Within r2SCAN, harmonic, half-Heusler MgPtSb (F-43m) is found to have a r2SCAN ratio of the top to the bottom of the first phonon gap (1 if gapless) of 1.07, a r2SCAN zero-point vibrational energy of 28.3 meV per atom and a vibrational contribution to the entropy at 298 K using the r²SCAN functional of 109.5 J/(mol K).

amorphous Ge43Si21S36 was studied in r2SCAN+rVV10 (remark: a learned potential made the glass), where its S_vib(300 K) equals 3.51 k_B per atom and its zero-point energy equals 43.7 meV per atom.

Within r2SCAN, InAuZrHf (P4mm) is found to have an E_hull of 84 meV per atom, a cohesive energy Ec of 4.90 eV per atom, a N(EF) of 0.67 per eV per atom, a Sommerfeld constant without mass enhancement of 6.32 mJ/(mol K²), a calculated density of 11.81 g/cc and an energy of formation including the spin-orbit interaction of -0.448 eV per atom.

Within PBEsol+DMFT, Ni2Pt (P-3m1) is found to have a linear specific heat coefficient γ of 39.06 mJ/(mol K²).

Within r2SCAN, CuInSeS (R3m) is found to have a heat capacity at constant volume (50 K) of 36.0 J/(mol K), a heat capacity at constant volume (100 K) of 65.6 J/(mol K), a heat capacity at constant volume (200 K) of 88.0 J/(mol K), a heat capacity at constant volume (298 K) of 94.0 J/(mol K), a heat capacity at constant volume (600 K) of 98.4 J/(mol K) and a heat capacity at constant volume (1000 K) of 99.2 J/(mol K).

Within r2SCAN+U, CrAlO3 (R-3) is found to have a vib. entropy (50 K) of 0.5 J/(mol K), a vib. entropy (100 K) of 6.5 J/(mol K), a vib. entropy (200 K) of 30.5 J/(mol K), a vib. entropy (298 K) of 59.0 J/(mol K), a vib. entropy (600 K) of 128.5 J/(mol K) and a vib. entropy (1000 K) of 187.5 J/(mol K).

Within r2SCAN, Al4GaN5 (I4/m) is found to have a third-law entropy at 298.15 K of 115.3 J/(mol K).

Within r2SCAN, Ga2Co3Mg (P4/mmm) is found to have an E_hull of 102 meV per atom, a cohesive energy Ec of 3.66 eV per atom, a N(EF) of 0.37 per eV per atom, a Sommerfeld constant without mass enhancement of 5.22 mJ/(mol K²) and a calculated density of 7.55 g/cc.

Within r2SCAN, MnCmOTe2 (C2/m) is found to have an E_hull of 93 meV per atom, a cohesive energy Ec of 4.55 eV per atom, a N(EF) of 0.22 per eV per atom, a Sommerfeld constant without mass enhancement of 0.63 ×10⁻⁴ k_B/K per atom, a calculated density of 8.33 g/cc and a total magnetization of 4.12 μB per formula unit.

Within r2SCAN, InCo (P6/mmm) is found to have a cohesive energy Ec of 3.55 eV per atom, a N(EF) of 0.53 per eV per atom, a Sommerfeld constant without mass enhancement of 2.48 mJ/(mol K²) and a calculated density of 8.13 g/cc.

AlCo2Ta (Fm-3m) (+0.5% (001) biaxial strain) was studied in PBEsol+DMFT, where its linear specific heat coefficient γ equals 19.980 mJ/(mol K²).

Y8GeTe3S3 (R-3m) was studied in r2SCAN+rVV10, where its E_hull equals 54 meV per atom, its cohesive energy Ec equals 5.41 eV per atom, its N(EF) equals 0.40 per eV per atom, its Sommerfeld constant without mass enhancement equals 14.2 mJ/(mol K²), its calculated density equals 5.35 g/cc and its energy of formation including the spin-orbit interaction equals -1.703 eV per atom.

Within r2SCAN, MnLaOSe2 (C2/m) is found to have a vib. entropy (50 K) of 17.5 J/(mol K), a vib. entropy (100 K) of 57.0 J/(mol K), a vib. entropy (200 K) of 121.5 J/(mol K), a vib. entropy (298 K) of 166.0 J/(mol K), a vib. entropy (600 K) of 249.5 J/(mol K) and a vib. entropy (1000 K) of 312.5 J/(mol K).

Within r2SCAN, Ru3Ba8N8 (C2/m) is found to have an E_hull of 30 meV per atom, a cohesive energy Ec of 4.50 eV per atom, a N(EF) of 0.44 per eV per atom, a Sommerfeld constant without mass enhancement of 19.6 mJ/(mol K²) and a calculated density of 5.81 g/cc.

V5CrGa2 (I4/mmm) was studied in r2SCAN, where its E_hull equals 74 meV per atom, its cohesive energy Ec equals 4.24 eV per atom, its N(EF) equals 0.57 per eV per atom, its Sommerfeld constant without mass enhancement equals 10.80 mJ/(mol K²) and its calculated density equals 6.94 g/cc.

Sr3AgAl3 (C2/m) was studied in r2SCAN, where its E_hull equals 75 meV per atom, its cohesive energy Ec equals 2.93 eV per atom, its N(EF) equals 0.70 per eV per atom, its Sommerfeld constant without mass enhancement equals 11.55 mJ/(mol K²) and its calculated density equals 3.61 g/cc.